Computed values

Calculations on monoclinic Y4N3 (space group C2/m) with r2SCAN yield a bulk modulus B of 124 GPa.
Calculations on Hg4SeS3 (space group Pmn21) with r2SCAN+rVV10 yield a bulk modulus B of 56 GPa.
With r2SCAN, we obtain for monoclinic YNi2B2 (space group C2/c) a bulk modulus B of 173 GPa.
With r2SCAN+rVV10, we obtain for triclinic C20H24N2 (space group P-1) a bulk modulus B of 10 GPa.
With r2SCAN, we obtain for YSiF7 (space group P21/c) a bulk modulus B of 71 GPa.
With r2SCAN+rVV10, we obtain for ScIn3S6 (space group I41/amd) a bulk modulus B of 60 GPa.
With HISS, we obtain for Sc2PdCu (space group Fm-3m) a bulk modulus B of 104 GPa.
With r2SCAN, we obtain for tetragonal Rh9Ir2Pt (space group P4/mmm) a bulk modulus B of 297 GPa.
Calculations on Ga4SiGe3O14 (space group R-3m) with PBEsol yield a bulk modulus B of 218 GPa.
With r2SCAN, we obtain for Y3IrPd2 (space group Cmmm) a bulk modulus B of 108 GPa.
With PBEsol, we obtain for hexagonal ordered Co3Al0.5Ga0.5Si2 (space group P6/mmm) a bulk modulus B of 191 GPa.
Calculations on hexagonal TaAu5 (space group P-62m) with r2SCAN yield a bulk modulus B of 181 GPa.
Calculations on ErZnTl (space group P63/mmc) with r2SCAN yield a bulk modulus B of 74 GPa.
With r2SCAN+rVV10, we obtain for orthorhombic TiNF (space group Pmmn) a bulk modulus B of 84 GPa.
With r2SCAN, we obtain for TiGe2O6 (space group C2/c) a bulk modulus B of 95 GPa.
Calculations on trigonal MgSnTe2 (space group P3m1) with BEEF-vdW yield a bulk modulus B of 28 GPa.
With r2SCAN+rVV10, we obtain for hexagonal InBi2 (space group P6/mmm) a bulk modulus B of 48 GPa.
Calculations on orthorhombic Ni2In2O7 (space group Imma) with r2SCAN yield a bulk modulus B of 221 GPa.
With r2SCAN+U, we obtain for tetragonal Sr3TiVO7 (space group I4mm) a bulk modulus B of 149 GPa.
With r2SCAN, we obtain for monoclinic Ag2Cu2TeO6 (space group C2/m) a bulk modulus B of 56 GPa.
Calculations on ErCoSn (space group Pnma) with r2SCAN yield a bulk modulus B of 80 GPa.
Calculations on rhombohedral CsCuF6 (space group R-3) with PBEsol yield a bulk modulus B of 12 GPa.
With r2SCAN, we obtain for rhombohedral BaSnO3 (space group R-3) a bulk modulus B of 104 GPa. Measurements on BaSnO3 (Pm-3m) find a bulk modulus of 145.87 GPa (ceramic, 298 K, 95% dense, derived from measured E and G).
Calculations on InAl6P7 (space group Imm2) with PBEsol yield a bulk modulus B of 84 GPa.